Calculated properties

According to r2SCAN, NdRh4B4 [P42/nmc] has a free-carrier plasma energy without interband screening of 3.59 eV, a minimum unscreened ħω_p over polarizations of 2.70 eV, a fraction of incident sunlight absorbed by an opaque specimen of 43 %, a visible light transmission (VLT) through a 10 nm film of 24 % and an average interband ε₂ between 800 and 2500 nm of 34.

According to r2SCAN, beta′-CuZn has a free-carrier plasma energy without interband screening of 9.88 eV, an energy of the lowest plasmon mode of 2.49 eV, a threshold photon energy ħω_ib for interband absorption of 2.48 eV, an optical transparency window width ΔE above the plasmon of 0.00 eV, a plasmonic figure of merit −ε′/ε″ at 633 nm of 12 and a fraction of incident sunlight absorbed by an opaque specimen of 16 %.